First-principles data

Within r2SCAN, Hf9Re4Fe (P6_3/mmc) is found to have an average partial charge on hafnium by Bader partitioning of 1.02 e, an average partial charge on rhenium by Bader partitioning of -1.67 e and an average partial charge on iron by Bader partitioning of -2.49 e.